According to r2SCAN+rVV10, the (010) surface plane of Ga3BNAs3 [Cm] (film thickness 9.1 Å) has a VBM depth below vacuum of 5.13 eV.
According to hybrid DFT (HSE06), the (100) surface plane of iron trigallide [P42/mnm] (terminated by a half-occupied layer of Ga over FeGa2, from the bulk band edges) has a VBM depth below vacuum of 4.71 eV.
At the DFT (PBEsol) level, the (001) surface plane of barium orthogermanate [I4/mmm] (film thickness 6.5 Å) shows a VBM depth below vacuum of 3.12 eV.
According to hybrid DFT (HSE06), the (100) surface plane of L21 CrRu2Ge (terminated by CrGe over 2 Ru, from the bulk band edges) has a VBM depth below vacuum of 3.05 eV.
According to DFT (r2SCAN), the (100) surface plane of calcium tungstate [I41/amd] (terminated by O over CaWO2, from the bulk band edges) has a VBM depth below vacuum of 8.19 eV.
According to PBEsol+SOC, a sheet of ThNI has a VBM depth below vacuum of 5.70 eV.
At the DFT (r2SCAN) level, the (101) surface plane of ZnBaPF [P4/nmm] (terminated by P over ZnF, from the bulk band edges) shows a VBM depth below vacuum of 4.29 eV.
At the DFT (PBEsol) level, the (100) surface of Sr2Sb2Te [I4/mmm] (4.3 Å film) shows a VBM depth below vacuum of 3.80 eV.
According to DFT (PBEsol), a sheet of ZrTi2Sn2Se10 has a VBM depth below vacuum of 5.46 eV.
According to r2SCAN+rVV10, the (10-1) surface of C4N4S3 [P21/m] has a VBM depth below vacuum of 6.27 eV.
According to DFT (r2SCAN), the (001) surface of SrLu2O4 [Pnma] (ending in O over O and Sr, from the bulk band edges) has a VBM depth below vacuum of 5.34 eV.
At the HSE12 level, the (11-20) surface plane of CdMgSSe [P3m1] (film thickness 4.2 Å) shows a VBM depth below vacuum of 7.15 eV.
According to hybrid DFT (HSE06), the (010) surface of brannerite-type CuV2O6 [C2/m] (ending in half a plane of CuV2O6 over CuV2O6, from the bulk band edges) has a VBM depth below vacuum of 8.48 eV.
According to hybrid DFT (HSE06), the (110) surface plane of rutile-like cobalt dicyanamide (terminated by N over 2 C, from the bulk band edges) has a VBM depth below vacuum of 7.74 eV.
At the hybrid DFT (HSE06) level, the (001) surface plane of VAlGa2O6 [C2/c] (terminated by O over 2 O, from the bulk band edges) shows a VBM depth below vacuum of 6.82 eV.
At the DFT (r2SCAN) level, the (11-1) surface of KDy(CO3)2 [C2/c] (ending in O (out of CO2) over CO (out of CO2) and K, from the bulk band edges) (remark: 4f levels left out) shows a VBM depth below vacuum of 6.80 eV.